DFT results

With r²SCAN, we obtain for NaTlMgF6 (P42nm) a conduction-band density-of-states effective mass of 0.73 m_0, an effective density of states in the conduction band at 300 K of 1.6e+19 per cm³, an energy offset of the second conduction band from the first of 0.70 eV, a hole mass of 6.8 m_0, a density-of-states mass md* for holes of 19 m_0 and an effective valence band density of states (300 K) of 2.1e+21 per cm³.

Calculations on Ba₆S₁₄Zn₆Zr (#140) with r²SCAN+rVV10 yield a conduction-band density-of-states effective mass of 3.9 m_0, an effective density of states in the conduction band at 300 K of 1.9e+20 per cm³, an energy offset of the second conduction band from the first of 0.00 eV, a hole mass of 1.9 m_0, a density-of-states mass md* for holes of 2.9 m_0 and an effective valence band density of states (300 K) of 1.2e+20 per cm³.

Calculations on BeF₂H₆N₂ (#14) with r²SCAN+rVV10 yield a conduction-band density-of-states effective mass of 0.56 m_0, an effective density of states in the conduction band at 300 K of 1.1e+19 per cm³, an energy offset of the second conduction band from the first of 1.20 eV, a hole mass of 4.2 m_0, a density-of-states mass md* for holes of 6.7 m_0 and an effective valence band density of states (300 K) of 4.4e+20 per cm³.

Calculations on H₉KNaRe (#62) with r²SCAN yield a conduction-band density-of-states effective mass of 6.1 m_0, an effective density of states in the conduction band at 300 K of 3.8e+20 per cm³, an energy offset of the second conduction band from the first of 0.00 eV, a hole mass of 13 m_0, a density-of-states mass md* for holes of 26 m_0 and an effective valence band density of states (300 K) of 3.3e+21 per cm³.

With r²SCAN, we obtain for AlMg₂O₆V (#146) a conduction-band density-of-states effective mass of 16 m_0, an effective density of states in the conduction band at 300 K of 1.7e+21 per cm³, an energy offset of the second conduction band from the first of 0.06 eV, a hole mass of 2.4 m_0, a density-of-states mass md* for holes of 3.5 m_0 and an effective valence band density of states (300 K) of 1.6e+20 per cm³.

With r²SCAN, we obtain for CN₂NdO₂Pr (#156) a conduction-band density-of-states effective mass of 1.7 m_0, an effective density of states in the conduction band at 300 K of 5.7e+19 per cm³, an energy offset of the second conduction band from the first of 1.05 eV, a hole mass of 3.0 m_0, a density-of-states mass md* for holes of 7.2 m_0 and an effective valence band density of states (300 K) of 4.9e+20 per cm³.

With r²SCAN+rVV10, we obtain for C₁₂H₂₂O₂ (#4) a conduction-band density-of-states effective mass of 5.7 m_0, an effective density of states in the conduction band at 300 K of 3.4e+20 per cm³, an energy offset of the second conduction band from the first of 0.00 eV, a hole mass of 5.6 m_0, a density-of-states mass md* for holes of 7.4 m_0 and an effective valence band density of states (300 K) of 5e+20 per cm³.

Calculations on Br₆CoMnRb₂ (#2) with r²SCAN+U+rVV10 yield a conduction-band density-of-states effective mass of 0.93 m_0, an effective density of states in the conduction band at 300 K of 2.3e+19 per cm³, an energy distance to the next-lowest conduction band with the same spin orientation of 0.14 eV, a separation between the spin-up and spin-down conduction band minima of 1.17 eV, a hole mass of 1.8 m_0 and a density-of-states mass md* for holes of 2.6 m_0.

Calculations on Ga₂MnMoO₆ (#15) with r²SCAN+U yield a conduction-band density-of-states effective mass of 11 m_0, an effective density of states in the conduction band at 300 K of 9.5e+20 per cm³, an energy distance to the next-lowest conduction band with the same spin orientation of 0.91 eV, a hole mass of 6.8 m_0, a density-of-states mass md* for holes of 9.4 m_0 and an effective valence band density of states (300 K) of 7.2e+20 per cm³.

With r²SCAN, we obtain for CoCr₂S₃Se (#44) a conduction-band density-of-states effective mass of 3.3 m_0, an effective density of states in the conduction band at 300 K of 1.5e+20 per cm³, an energy distance to the next-lowest conduction band with the same spin orientation of 0.00 eV, a separation between the spin-up and spin-down conduction band minima of 0.46 eV, a hole mass of 0.73 m_0 and a density-of-states mass md* for holes of 1.0 m_0.

With r²SCAN, we obtain for barium orthovanadate (#166) a conduction-band density-of-states effective mass of 5.2 m_0, an effective density of states in the conduction band at 300 K of 2.9e+20 per cm³, an energy offset of the second conduction band from the first of 0.19 eV, a hole mass of 3.7 m_0, a density-of-states mass md* for holes of 5.6 m_0 and an effective valence band density of states (300 K) of 3.3e+20 per cm³.

With r²SCAN+rVV10, we obtain for C₉H₁₃CuIN₉S₃ (#2) a conduction-band density-of-states effective mass of 9.5 m_0, an effective density of states in the conduction band at 300 K of 7.3e+20 per cm³, an energy offset of the second conduction band from the first of 0.00 eV, a density-of-states mass md* for holes of 18 m_0, an effective valence band density of states (300 K) of 1.8e+21 per cm³ and a valence-band separation Ev1 − Ev2 of 0.15 eV.

Calculations on C9H12CuN4O4 (P-1) with r²SCAN+rVV10 yield a conduction-band density-of-states effective mass of 20 m_0, an effective density of states in the conduction band at 300 K of 2.3e+21 per cm³, an energy distance to the next-lowest conduction band with the same spin orientation of 0.96 eV, a density-of-states mass md* for holes of 17 m_0, an effective valence band density of states (300 K) of 1.7e+21 per cm³ and an E(VB) − E(VB−1) in the spin channel of the valence-band maximum of 0.26 eV.

Calculations on CoO₇P₂ (#2) with r²SCAN+U yield a conduction-band density-of-states effective mass of 9.0 m_0, an effective density of states in the conduction band at 300 K of 6.8e+20 per cm³, an energy distance to the next-lowest conduction band with the same spin orientation of 0.08 eV, a hole mass of 8.1 m_0, a density-of-states mass md* for holes of 7.4 m_0 and an effective valence band density of states (300 K) of 5.1e+20 per cm³.

With r²SCAN, we obtain for HfLi₂Se₃ (#12) a conduction-band density-of-states effective mass of 0.65 m_0, an effective density of states in the conduction band at 300 K of 1.3e+19 per cm³, an energy offset of the second conduction band from the first of 0.45 eV, a hole mass of 0.67 m_0, a density-of-states mass md* for holes of 1.5 m_0 and an effective valence band density of states (300 K) of 4.5e+19 per cm³.

With r²SCAN+U, we obtain for F₆Mg₂Mn (#162) a conduction-band density-of-states effective mass of 0.55 m_0, an effective density of states in the conduction band at 300 K of 1e+19 per cm³, an energy distance to the next-lowest conduction band with the same spin orientation of 1.05 eV and an E(VB) − E(VB−1) in the spin channel of the valence-band maximum of 0.00 eV.

With r²SCAN+rVV10, we obtain for BaCl₆HgK₂ (#146) a conduction-band density-of-states effective mass of 1.2 m_0, an effective density of states in the conduction band at 300 K of 3.3e+19 per cm³, an energy offset of the second conduction band from the first of 2.41 eV, a hole mass of 3.5 m_0, a density-of-states mass md* for holes of 14 m_0 and an effective valence band density of states (300 K) of 1.3e+21 per cm³.

With r²SCAN+U, we obtain for Fe₂O₆ScSn (#1) a conduction-band density-of-states effective mass of 2.6 m_0, an effective density of states in the conduction band at 300 K of 1.1e+20 per cm³, an energy distance to the next-lowest conduction band with the same spin orientation of 0.22 eV, a separation between the spin-up and spin-down conduction band minima of 1.22 eV, a hole mass of 19 m_0 and a density-of-states mass md* for holes of 14 m_0.

Calculations on NaAu(IO3)4 (P1) with r²SCAN yield a conduction-band density-of-states effective mass of 8.1 m_0, an effective density of states in the conduction band at 300 K of 5.8e+20 per cm³, an energy offset of the second conduction band from the first of 1.18 eV, a hole mass of 7.3 m_0, a density-of-states mass md* for holes of 13 m_0 and an effective valence band density of states (300 K) of 1.2e+21 per cm³.

With r²SCAN+rVV10, we obtain for NpRb₃Te₆U₂ (#12) a conduction-band density-of-states effective mass of 1.7 m_0, an effective density of states in the conduction band at 300 K of 5.4e+19 per cm³, an energy distance to the next-lowest conduction band with the same spin orientation of 0.09 eV, a hole mass of 4.9 m_0, a density-of-states mass md* for holes of 6.2 m_0 and an effective valence band density of states (300 K) of 3.9e+20 per cm³.

Calculations on C₁₂H₁₇KO (#4) with r²SCAN+rVV10 yield a conduction-band density-of-states effective mass of 4.6 m_0, an effective density of states in the conduction band at 300 K of 2.5e+20 per cm³, an energy offset of the second conduction band from the first of 0.39 eV, a hole mass of 8.1 m_0, a density-of-states mass md* for holes of 6.6 m_0 and an effective valence band density of states (300 K) of 4.2e+20 per cm³.

Calculations on K2Pd(CO3)2 (C2/m) with r²SCAN yield a conduction-band density-of-states effective mass of 4.3 m_0, an effective density of states in the conduction band at 300 K of 2.2e+20 per cm³, an energy offset of the second conduction band from the first of 3.98 eV, a hole mass of 4.5 m_0, a density-of-states mass md* for holes of 13 m_0 and an effective valence band density of states (300 K) of 1.1e+21 per cm³.

With r²SCAN+U, we obtain for Ag₂CrF₈Ga (#65) a conduction-band density-of-states effective mass of 0.44 m_0, an effective density of states in the conduction band at 300 K of 7.3e+18 per cm³, an energy distance to the next-lowest conduction band with the same spin orientation of 0.38 eV, a separation between the spin-up and spin-down conduction band minima of 0.04 eV, a hole mass of 4.8 m_0 and a density-of-states mass md* for holes of 6.2 m_0.

With r²SCAN, we obtain for BaCaN₃Ta (#63) a conduction-band density-of-states effective mass of 0.75 m_0, an effective density of states in the conduction band at 300 K of 1.6e+19 per cm³, an energy offset of the second conduction band from the first of 0.15 eV, a hole mass of 0.85 m_0, a density-of-states mass md* for holes of 2.9 m_0 and an effective valence band density of states (300 K) of 1.3e+20 per cm³.

Calculations on GdInO₆Te (#149) with r²SCAN yield a conduction-band density-of-states effective mass of 0.25 m_0, an effective density of states in the conduction band at 300 K of 3.2e+18 per cm³, an energy distance to the next-lowest conduction band with the same spin orientation of 2.96 eV, a separation between the spin-up and spin-down conduction band minima of 0.10 eV, a hole mass of 6.9 m_0 and a density-of-states mass md* for holes of 9.0 m_0.

Calculations on Ga₄Se₇Sr (#31) with r²SCAN+rVV10 yield a conduction-band density-of-states effective mass of 0.64 m_0, an effective density of states in the conduction band at 300 K of 1.3e+19 per cm³, an energy offset of the second conduction band from the first of 0.02 eV, a hole mass of 1.2 m_0, a density-of-states mass md* for holes of 2.4 m_0 and an effective valence band density of states (300 K) of 9.2e+19 per cm³.

Calculations on Br₆Ca₃Cl₂Mg (#12) with r²SCAN+rVV10 yield a conduction-band density-of-states effective mass of 0.53 m_0, an effective density of states in the conduction band at 300 K of 9.7e+18 per cm³, an energy offset of the second conduction band from the first of 0.40 eV, a hole mass of 2.3 m_0, a density-of-states mass md* for holes of 3.0 m_0 and an effective valence band density of states (300 K) of 1.3e+20 per cm³.

Calculations on Cl₆NaPbSc (#163) with r²SCAN+rVV10 yield a conduction-band density-of-states effective mass of 21 m_0, an effective density of states in the conduction band at 300 K of 2.4e+21 per cm³, an energy offset of the second conduction band from the first of 0.00 eV, a hole mass of 3.7 m_0, a density-of-states mass md* for holes of 9.0 m_0 and an effective valence band density of states (300 K) of 6.8e+20 per cm³.

Calculations on CrO₆PtTa (#102) with r²SCAN+U yield a conduction-band density-of-states effective mass of 0.90 m_0, an effective density of states in the conduction band at 300 K of 2.2e+19 per cm³, an energy distance to the next-lowest conduction band with the same spin orientation of 0.32 eV, a hole mass of 5.8 m_0, a density-of-states mass md* for holes of 8.2 m_0 and an effective valence band density of states (300 K) of 5.9e+20 per cm³.

Calculations on Bi₂Na₃Te₆U (#12) with r²SCAN+rVV10 yield a conduction-band density-of-states effective mass of 1.6 m_0, an effective density of states in the conduction band at 300 K of 5e+19 per cm³, an energy distance to the next-lowest conduction band with the same spin orientation of 0.02 eV, a hole mass of 29 m_0, a density-of-states mass md* for holes of 13 m_0 and an effective valence band density of states (300 K) of 1.2e+21 per cm³.

Calculations on zirconium disulphide (#186) with r²SCAN+rVV10 yield a conduction-band density-of-states effective mass of 3.9 m_0, an effective density of states in the conduction band at 300 K of 2e+20 per cm³, an energy offset of the second conduction band from the first of 0.00 eV, a hole mass of 0.88 m_0, a density-of-states mass md* for holes of 3.1 m_0 and an effective valence band density of states (300 K) of 1.4e+20 per cm³.

Calculations on Br₈InLaSn₂ (#10) with r²SCAN+rVV10 yield a conduction-band density-of-states effective mass of 2.3 m_0, an effective density of states in the conduction band at 300 K of 8.5e+19 per cm³, an energy offset of the second conduction band from the first of 0.32 eV, a hole mass of 0.84 m_0, a density-of-states mass md* for holes of 1.4 m_0 and an effective valence band density of states (300 K) of 3.9e+19 per cm³.